Computed values

compound  space group  functional  remark  result
MnTaVO₆  No. 163  r²SCAN+U  -  cell volume V (18 atoms) 200.3 Å³
VRu  P4/nmm  r2SCAN meta-GGA  -  cell volume V 53.72 Å³; number of atoms in the cell 4
CsNbN₂  No. 227  PET-OMat-S (machine-learned potential)  -  cell volume V (Z = 8) 729.2 Å³
Ba₃MoO₆  No. 12  HSE06 hybrid DFT  -  cell volume V 334.7 Å³; number of atoms in the cell 20
PbSi₂Ge₃  No. 20  DFT (PBEsol)  -  cell volume V 579.1 Å³; number of atoms in the cell 24
SnSi₂  No. 139  DFT (PBEsol)  -  cell volume V 113.2 Å³; number of atoms in the cell 6
Ni₁₄CuSn  No. 38  r2SCAN meta-GGA  -  cell volume V (Z = 2) 357.1 Å³
CuAu-ordered InGaSb2  P-4m2  DFT (PBEsol)  -  cell volume V 126.2 Å³; number of formula units Z 1
HgSnSeTe  No. 123  vdW-DF-cx  -  cell volume V 108.6 Å³; number of formula units Z 1
CdMn₃Te₄  No. 164  DFT (PBE)  not the ground state  cell volume V 197.9 Å³; number of formula units Z 1
AgAlSnS₄  No. 82  DFT-LDA  -  cell volume V 310.0 Å³; number of formula units Z 2
Ba₂CuTeO₆  No. 12  SCAN  -  cell volume V 565.6 Å³; number of formula units Z 4